Calculated properties

monoclinic CuS₃Si [C2/m, monoclinic] / rVV10 / magnetic moment per formula unit: 0.49 μB
tetragonal NdRbTe₄ [P4/nbm, tetragonal] / r2SCAN+rVV10 (remark: 4f moments left out) / magnetic moment per formula unit: 0.00 μB
cubic Ge₆Np₄Ru₇ [Im-3m, cubic] / r²SCAN / magnetic moment per formula unit: 11.04 μB
Tm6CoBi2 [P-62m] / PBEsol (remark: 4f moments left out) / magnetic moment per formula unit: 0.00 μB
monoclinic Hf₃O₈Sn [P2, monoclinic] / HSEsol / magnetic moment per formula unit: 0.00 μB
hexagonal B₈Hf₃SbTi₂ [P-6m2, hexagonal] / r²SCAN / magnetic moment per formula unit: 0.00 μB
trigonal ReS₄Sn [P3m1, trigonal] / PBE (remark: another spin order may be lower) / magnetic moment per formula unit: 0.84 μB
Cs2KBi [P63/mmc] / HSE06+D3 / magnetic moment per formula unit: 0.00 μB
trigonal AgCl₆CsRu [P312, trigonal] / CAM-B3LYP (remark: another spin order may be lower) / magnetic moment per formula unit: 2.00 μB
rhombohedral AgCrTe₂ [R3m, rhombohedral] / LDA (remark: other calculations of this phase find no net moment) / magnetic moment per formula unit: 3.02 μB
tetragonal Au₂Cu₂O₅ [I4₁/a, tetragonal] / r2SCAN+U / magnetic moment per formula unit: 2.00 μB
trigonal Hf₂NSb₂ [P-3m1, trigonal] / revTPSS / magnetic moment per formula unit: 0.00 μB
hexagonal PdZn₂ [P6₂22, hexagonal] / r²SCAN / magnetic moment per formula unit: 0.00 μB
hexagonal CuSb [P6₃/mmc, hexagonal] / PBEsol / magnetic moment per formula unit: 0.00 μB
rhombohedral CuF₃Sn [R3m, rhombohedral] / rev-vdW-DF2 / magnetic moment per formula unit: 0.00 μB
rhombohedral Br₆CrCu₂ [R3, rhombohedral] / HSE06 (remark: another spin order may be lower) / magnetic moment per formula unit: 2.01 μB